First-principles data

* orthorhombic Ga3AsN2 (space group Cmc21, no. 36): PBEsol unit cell volume (Z = 4) 343.6 Å³
* β-LiPb (space group Pm-3m): PBEsol unit cell volume 43.29 Å³, number of atoms in the cell 2, volume per atom 21.64 Å³
* tetragonal MgSrTe2 (space group P4/mmm, no. 123): AM05 volume of the conventional unit cell 128.0 Å³, number of atoms in the cell 4
* orthorhombic AgCuPt2Rb2 (space group Pmmn, no. 59): r2SCAN unit cell volume 332.8 Å³, number of atoms in the cell 12
* rhombohedral VCu12As3S16 (space group R3c, no. 161): r2SCAN unit cell volume (hexagonal axes) 3469 Å³, number of formula units Z 6
* Mn2AsTe2 (space group R-3m): r2SCAN+rVV10 unit cell volume (hexagonal axes) 343.4 Å³, number of atoms in the cell 15, volume per atom 22.89 Å³
* cubic ZrTiPb2O6 (space group Fm-3m, no. 225): r2SCAN volume of the conventional unit cell 528.8 Å³, number of atoms in the cell 40, volume per atom 13.22 Å³
* BaSrSc4O8 (space group P-31m): HSE06 unit cell volume 234.4 Å³, number of atoms in the cell 14
* dimer-phase Cs3Sb2I9: r2SCAN+rVV10 conventional cell volume (Z = 2) 1252 Å³
* Cd4SeSTe2 (space group Aem2): optPBE-vdW unit cell volume (32 atoms) 1029 Å³
* Na2HfO3 (space group R-3): r2SCAN+rVV10 conventional cell volume (hexagonal axes) 443.5 Å³, number of formula units Z 6, volume per atom 12.32 Å³
* monoclinic PtHfS4 (space group C2/m, no. 12): vdW-DF-cx unit-cell volume 240.4 Å³, number of atoms in the cell 12
* tetragonal NbZrCN (space group I41md, no. 109): PET-OMat-S (machine-learned potential) conventional cell volume 190.2 Å³, number of atoms in the cell 16
* orthorhombic Ru2Mo2LaSi2 (space group Cmmm, no. 65): r2SCAN volume of the conventional unit cell (Z = 2) 243.6 Å³, volume per atom 17.40 Å³
* trigonal Zn2Mg2S3Se (space group P3m1, no. 156): PBEsol unit-cell volume 172.9 Å³, number of formula units Z 1
* tetragonal Ru2USi2 (space group I4/mmm, no. 139): RPBE unit cell volume (Z = 2) 167.9 Å³
* orthorhombic MoTiN2 (space group Imm2, no. 44): r2SCAN unit-cell volume 78.52 Å³, number of formula units Z 2, volume per atom 9.815 Å³
* monoclinic In4N3F3 (space group C2, no. 5): PBEsol cell volume V (Z = 2) 280.7 Å³, volume per atom 14.04 Å³
* tetragonal TlKH2F4 (space group I422, no. 97): mBEEF unit cell volume (Z = 2) 239.5 Å³
* Hf2Sn (space group I4/mcm): LDA conventional cell volume (12 atoms) 251.2 Å³, volume per atom 20.93 Å³
* tetragonal ordered AgCl0.5Br0.5 (space group P4/mmm, no. 123): PBE cell volume 94.15 Å³, number of atoms in the cell 4
* cubic PtVSi (space group F-43m, no. 216): PBE unit cell volume (12 atoms) 197.8 Å³, volume per atom 16.49 Å³
* orthorhombic SnPt2Cs2 (space group Immm, no. 71): PBE unit cell volume 339.6 Å³, number of formula units Z 2
* Mg2Hg2S3Se (space group R3m): PET-OMAD-S (machine-learned potential) conventional cell volume (hexagonal axes) 593.3 Å³, number of atoms in the cell 24